Mg6ZnFeO8 [Cmmm] / r2SCAN+U / hole mass (along a) 18 m_e
monoclinic CoInTiS3 [P21/m] / r2SCAN / hole mass (at 2° from the normal to the bc plane) 1.7 m_e / hole mass (along b) 2.3 m_e / hole mass (at 2° from c) 7.5 m_e
ZnGa2SiAs4 [I-42m] / r2SCAN / hole mass (in the ab plane) 0.39 m_e / hole mass (along c) 0.35 m_e
monoclinic CuSb2F8 [C2/m] / r2SCAN+rVV10 / hole mass (at 24° from [101]) 3.2 m_e / hole mass (along b) 5.5 m_e / hole mass (at 14° from [10−1]) 41 m_e
triclinic C4H4N6O7 [P-1] / r2SCAN+rVV10 / hole mass (at 6° from b) 24 m_e
BaMnF4 [I41/amd] / r2SCAN+U / hole mass (in the ab plane) 7.0 m_e
monoclinic RbGaS2 [C2/c] / r2SCAN+rVV10 / hole mass (along a) 1.2 m_e / hole mass (along b) 1.2 m_e
Y3AuO6 [P-1] / r2SCAN / hole mass (at 25° from the normal to the ac plane) 1.6 m_e / hole mass (at 19° from [111]) 2.2 m_e / hole mass (at 12° from a) 4.8 m_e
rhombohedral CsTl2AlF6 [R-3m] / r2SCAN / hole mass (in the ab plane) 1.3 m_e
triclinic V2O3 [P1] / r2SCAN+U / hole mass (at 7° from c) 8.7 m_e / hole mass (at 13° from the normal to the bc plane) 31 m_e / hole mass (at 14° from b) 34 m_e
trigonal ZrMo2O8 [P-31c] / r2SCAN+rVV10 / hole mass (in the ab plane) 5.8 m_e / hole mass (along c) 14 m_e
Ni15Ti4O24 [P-3m1] / r2SCAN+U / hole mass (in the ab plane) 2.2 m_e / hole mass (along c) 45 m_e
monoclinic EuTaO4 [P2/c] / r2SCAN / hole mass (at 14° from the normal to the bc plane) 4.3 m_e / hole mass (at 14° from c) 16 m_e / hole mass (along b) 36 m_e
monoclinic CsBS3O11 [P21/c] / r2SCAN / hole mass (along b) 49 m_e
Cs4LaAc3S8 [R-3m] / r2SCAN+rVV10 / hole mass (in the ab plane) 1.8 m_e / hole mass (along c) 2.3 m_e
LiRh(SO4)2 [C2/m] / r2SCAN / hole mass (along b) 1.6 m_e / hole mass (along a) 32 m_e